crystal & space group & functional & remark & μ_h (⊥ c, 300 K) [cm²/Vs] & μ_p (∥ strained plane, avg., 300 K) [cm²/Vs] \\
\hline
ordered Zr0.5Ti0.5S2 & #164 & PBEsol on HSE06 bands with spin–orbit coupling & doubtful & 17.41 & 17.41 \\